Computed values

crystal; space group; functional; result
orthorhombic Tl2Cu2GeTe4; Fmm2; DFT (PBEsol); "unit cell volume 947.5 Å³; number of formula units Z 4"
monoclinic Pt3Cd3Sn2; Pm; PET-OMAD-S (machine-learned potential); "volume of the conventional unit cell 151.6 Å³; number of formula units Z 1"
monoclinic Bi(TeO3)F; P2_1/c; r²SCAN+D4; unit-cell volume (24 atoms) 364.6 Å³
tetragonal BaRh2Sn2; I4/mmm; r²SCAN+rVV10; "conventional cell volume 238.4 Å³; number of atoms in the cell 10; volume per atom 23.84 Å³"